DFT (LDA) gives SnHgSe$_2$ [R3m, No. 160] a conventional cell volume (hexagonal axes, 12 atoms) of 338.3 Å³ and a volume per atom of 28.19 Å³.